Computed values

Electrons in CaZr4(PO4)6 in R-3 was studied in HSE06 with spin–orbit coupling (remark: The electrons are so heavy that they may hop rather than move in bands, which the calculation assumes), where its peak thermoelectric power factor per relaxation time at room temperature equals 4.4 ×10¹⁰ W/(m K² s), its peak thermoelectric power factor per relaxation time at 600 K equals 4.1 ×10¹⁰ W/(m K² s) and its peak thermoelectric power factor per relaxation time at 900 K equals 4.2 ×10¹⁰ W/(m K² s).